DFT results

r2SCAN predicts that ZrNiIrSn (F-43m) has an E above hull of 135 meV atom⁻¹, a crystal binding energy relative to isolated atoms of 5.73 eV per atom, a total density of states (TDOS) at E<sub>F</sub> of 0.72 per eV per atom, a γ<sub>bare</sub> of 6.84 mJ/(mol K²), a ρ of 11.56 g cm⁻³ and a formation energy E<sub>f</sub> calculated with spin–orbit coupling (SOC) of -0.541 eV per atom.
r2SCAN predicts that Sc<sub>2</sub>RuAl<sub>4</sub>Ge<sub>2</sub> (I4/mmm) has an E above hull of 18 meV atom⁻¹, a crystal binding energy relative to isolated atoms of 4.72 eV per atom, a total density of states (TDOS) at E<sub>F</sub> of 0.41 per eV per atom, a γ<sub>bare</sub> of 8.73 mJ/(mol K²) and a ρ of 4.63 g cm⁻³.
r2SCAN+rVV10 gives BaScGe (P4/nmm) an E above hull of 42 meV atom⁻¹, a crystal binding energy relative to isolated atoms of 4.22 eV per atom, a total density of states (TDOS) at E<sub>F</sub> of 0.40 per eV per atom, a γ<sub>bare</sub> of 2.79 mJ/(mol K²) and a ρ of 4.83 g cm⁻³.
r2SCAN predicts that SrAg<sub>6</sub>As<sub>2</sub> (P4/mmm) has an E above hull of 33 meV atom⁻¹, a crystal binding energy relative to isolated atoms of 3.03 eV per atom, a total density of states (TDOS) at E<sub>F</sub> of 0.30 per eV per atom, a γ<sub>bare</sub> of 6.30 mJ/(mol K²) and a ρ of 8.15 g cm⁻³.
r2SCAN predicts that VFeRhIr (I-4m2) has an E above hull of 47 meV atom⁻¹, a crystal binding energy relative to isolated atoms of 5.85 eV per atom, a total density of states (TDOS) at E<sub>F</sub> of 0.73 per eV per atom, a γ<sub>bare</sub> of 6.88 mJ/(mol K²), a ρ of 12.48 g cm⁻³ and a formation energy E<sub>f</sub> calculated with spin–orbit coupling (SOC) of -0.375 eV per atom.
r2SCAN gives Ca<sub>2</sub>PtGe (Amm2) an E above hull of 70 meV atom⁻¹, a crystal binding energy relative to isolated atoms of 4.29 eV per atom, a total density of states (TDOS) at E<sub>F</sub> of 0.54 per eV per atom, a γ<sub>bare</sub> of 5.08 mJ/(mol K²), a ρ of 5.80 g cm⁻³ and a formation energy E<sub>f</sub> calculated with spin–orbit coupling (SOC) of -0.841 eV per atom.
r2SCAN gives Y<sub>5</sub>CSe<sub>4</sub> (I4/mmm) an E above hull of 83 meV atom⁻¹, a crystal binding energy relative to isolated atoms of 5.56 eV per atom, a total density of states (TDOS) at E<sub>F</sub> of 0.34 per eV per atom, a γ<sub>bare</sub> of 8.1 mJ/(mol K²) and a ρ of 5.66 g cm⁻³.
r2SCAN gives Y<sub>2</sub>Pd<sub>3</sub>Al (P6<sub>3</sub>/mmc) an E above hull of 49 meV atom⁻¹, a crystal binding energy relative to isolated atoms of 4.92 eV per atom, a total density of states (TDOS) at E<sub>F</sub> of 0.58 per eV per atom, a γ<sub>bare</sub> of 8.28 mJ/(mol K²) and a ρ of 7.76 g cm⁻³.
r2SCAN+rVV10 gives Ba6Sb2AsTe (P21/c) an E above hull of 108 meV atom⁻¹, a crystal binding energy relative to isolated atoms of 3.79 eV per atom, a total density of states (TDOS) at E<sub>F</sub> of 0.27 per eV per atom, a γ<sub>bare</sub> of 6.4 mJ/(mol K²), a ρ of 4.68 g cm⁻³ and a formation energy E<sub>f</sub> calculated with spin–orbit coupling (SOC) of -1.344 eV per atom.
r2SCAN predicts that La2Ni2Zn (Cmmm) has an E above hull of 7 meV atom⁻¹, a crystal binding energy relative to isolated atoms of 4.04 eV per atom, a total density of states (TDOS) at E<sub>F</sub> of 0.77 per eV per atom, a γ<sub>bare</sub> of 9.00 mJ/(mol K²) and a ρ of 7.15 g cm⁻³.
r2SCAN+U gives Sr<sub>3</sub>Mn<sub>2</sub>CmO<sub>8</sub> (Amm2) an E above hull of 0.0 meV atom⁻¹, a total density of states (TDOS) at E<sub>F</sub> of 0.05 per eV per atom, a γ<sub>bare</sub> of 0.13 ×10⁻⁴ k_B/K per atom, a ρ of 6.80 g cm⁻³, a net magnetic moment of 0.00 μB per formula unit and a formation energy E<sub>f</sub> calculated with spin–orbit coupling (SOC) of -2.855 eV per atom.
r2SCAN gives Ni<sub>5</sub>Cu<sub>4</sub> (I4/mmm) an E above hull of 58 meV atom⁻¹, a crystal binding energy relative to isolated atoms of 4.26 eV per atom, a total density of states (TDOS) at E<sub>F</sub> of 0.95 per eV per atom, a γ<sub>bare</sub> of 20.25 mJ/(mol K²) and a ρ of 9.30 g cm⁻³.